DFT results

| compound | symmetry | functional | remark | result |
|---|---|---|---|---|
| La3Ta2N5Se2 | I4/mmm | r2SCAN | - | volume of the conventional unit cell 406.8 Å³; number of atoms in the cell 24 |
| TaTi₂Sb | Ama2 | r2SCAN | - | volume of the conventional unit cell 287.0 Å³; number of atoms in the cell 16; volume per atom 17.94 Å³ |
| In₂SrBa₂ | P3̄m1 | r2SCAN+D4 | - | volume of the conventional unit cell (Z = 1) 212.2 Å³ |
| AlV₂Sr₃O₉ | Cm | PBE+U | - | volume of the conventional unit cell 349.5 Å³; number of formula units Z 2 |
| Pt₃Ba₂O₈ | R3̄m | LDA | - | volume of the conventional unit cell (hexagonal axes) 592.3 Å³; number of formula units Z 3 |
| Ge3SnO8 | P2/m | PET-OMAD-S (machine-learned potential) | - | volume of the conventional unit cell 121.0 Å³; number of formula units Z 1; volume per atom 10.08 Å³ |
| Zn₃PbTe₄ | R3m | r2SCAN | - | volume of the conventional unit cell (hexagonal axes) 777.1 Å³; number of formula units Z 3 |
| Co₂Fe₃ | I4/mmm | PBEsol | - | volume of the conventional unit cell 110.2 Å³; number of atoms in the cell 10 |
| Zn₃O | Pc | r2SCAN | - | volume of the conventional unit cell 654.2 Å³; number of atoms in the cell 48 |
| α-AlTi₃C₂ | - | r2SCAN+D3 | - | volume of the conventional unit cell (Z = 2) 149.6 Å³ |
| 3R-ZrCl₂ | - | r2SCAN | - | volume of the conventional unit cell (hexagonal axes, Z = 3) 203.0 Å³; volume per atom 22.56 Å³ |
| BaNi4O8 | R-3m | PET-OMat-S (machine-learned potential) | - | volume of the conventional unit cell (hexagonal axes) 543.1 Å³; number of formula units Z 3 |
| Ge₃Te₂Se | P3m1 | PBE | - | volume of the conventional unit cell 159.6 Å³; number of atoms in the cell 6; volume per atom 26.60 Å³ |
| MgS | F4̄3m | HSEsol | - | volume of the conventional unit cell 178.9 Å³; number of atoms in the cell 8 |
| Cd₂BeTe₃ | Cc | r2SCAN | - | volume of the conventional unit cell (Z = 4) 729.1 Å³ |
| omega-Zr | P6/mmm | PBEsol | - | volume of the conventional unit cell 66.57 Å³; number of atoms in the cell 3 |
| Ga₂AgNaSe₄ | I4̄ | r2SCAN | - | volume of the conventional unit cell 413.1 Å³; number of atoms in the cell 16; volume per atom 25.82 Å³ |
| PdFeSc₄ | P4/mmm | BEEF-vdW | - | volume of the conventional unit cell (6 atoms) 118.8 Å³ |
| Al₂CuAgTe₄ | I4̄ | r2SCAN+rVV10+SOC | - | volume of the conventional unit cell (Z = 2) 457.6 Å³ |
| AuCuTe | Cmcm | PET-OMat-S (machine-learned potential) | - | volume of the conventional unit cell (12 atoms) 281.9 Å³ |
| Mg2SnSiN4 | I-4 | PET-OMat-S (machine-learned potential) | - | volume of the conventional unit cell (16 atoms) 200.3 Å³; volume per atom 12.52 Å³ |
| NbZr₂HfTe₈ | P2/m | HSE06+D3(BJ) | - | volume of the conventional unit cell 318.5 Å³; number of atoms in the cell 12; volume per atom 26.54 Å³ |
| WB₂ | R3̄m | PBEsol | - | volume of the conventional unit cell (hexagonal axes) 162.9 Å³; number of atoms in the cell 18 |
| Ag₅Ni₂RuTi₂ | P4/mmm | PBEsol | - | volume of the conventional unit cell (Z = 1) 148.2 Å³; volume per atom 14.82 Å³ |
| CaSb₂O₄ | C2/m | MACE-MPA-0 (machine-learned potential) | doubtful: it relaxed to a cell whose proportions differ from the given one's by over 8% | volume of the conventional unit cell 250.5 Å³; number of formula units Z 2 |
| CuAl | R3̄m | PBE | - | volume of the conventional unit cell (hexagonal axes, Z = 3) 83.29 Å³ |
| Mg2KGaS4 | I-42m | PET-MAD-S 1.6 (machine-learned potential) | - | volume of the conventional unit cell 374.2 Å³; number of atoms in the cell 16 |
| SnGaK | P6₃/mmc | PET-MAD-S 1.6+D3(BJ) (machine-learned potential) | - | volume of the conventional unit cell 190.5 Å³; number of formula units Z 2 |
| VThN₃ | C2/c | r2SCAN | - | volume of the conventional unit cell (40 atoms) 583.6 Å³ |
| C₁₀H₈Cl₄N₂Zn | P1̄ | r2SCAN+rVV10 | - | volume of the conventional unit cell 635.0 Å³; number of atoms in the cell 50 |
| ZrTi3Ge2 | Fmm2 | PBEsol | - | volume of the conventional unit cell 401.4 Å³; number of formula units Z 4 |
| WGe | P6̄m2 | PBEsol | - | volume of the conventional unit cell (Z = 1) 31.21 Å³ |